Calculated properties

r²SCAN+rVV10 run on BaRh2Sb [No. 166] finished: unit-cell volume (hexagonal axes) = 291.4 Å³, number of atoms in the cell = 12
rVV10 run on ZrPt2S6 [C2/m] finished: unit-cell volume (18 atoms) = 380.7 Å³
DFT-PBEsol run on CaIrO3-type alumina finished: unit-cell volume = 163.7 Å³, number of formula units Z = 4
DFT-r2SCAN run on GaAl6SbAs6 [No. 8] finished: unit-cell volume (Z = 2) = 664.5 Å³, volume per atom = 23.73 Å³